* Ti6CuC4 (Cmcm): r²SCAN field gradient Vzz (Cu) -4.35 ×10²¹ V/m², field gradient's asymmetry (Cu) 0.32, quadrupole coupling size (Cu) 23.1 MHz, highest NQR line (Cu) 11.8 MHz
* Ca2CrMoO6 (P21/c): r2SCAN+U energy of formation -2.73 eV/atom
* RhIrAl4 (C2/m): r²SCAN nearest neighbours (Al–Al) 2.60 Å, nearest neighbours (Ir–Al) 2.64 Å, nearest neighbours (Rh–Al) 2.64 Å
* RbTlF4 (Pbcm): r2SCAN shifted to the HSE06 gap refractive index at 589 nm (along a) 1.59, refractive index at 589 nm (along b) 1.54, refractive index at 589 nm (along c) 1.54
* K2TiF5(010) surface (Pnma), half a plane of K2F termination above F: r2SCAN+U outer atoms move out from slab middle (F) -0.05 Å
* alpha-GaTe: r2SCAN+rVV10 density 5.38 g/cm³, energy above competing phases -87 meV/atom, cohesive energy 3.18 eV/atom; vs expt.: density 5.44 g/cm³ (monoclinic)
* Ca2Pb2ZrTi3O12 (P4): r²SCAN theoretical band gap 2.28 eV
* NdPaC2 (R-3m): HSE06 (remark: 4f moments left out) net moment 0.00 μB/atom